Calculated properties

We ran LDA on orthorhombic TaSi2 (Cmcm) and found that its cell volume is 173.6 Å³ and its number of formula units Z is 4.
We ran PET-OMAD-S (machine-learned potential) on hexagonal Sc2NbB6 (P6/mmm) and found that its cell volume (9 atoms) is 84.85 Å³.
We ran PBEsol on trigonal YLuO3 (P3m1) and found that its unit cell volume is 63.56 Å³ and its number of formula units Z is 1.
We ran LAK on tetragonal BaPdAlSi2 (I4mm) and found that its unit cell volume is 214.0 Å³ and its number of atoms in the cell is 10.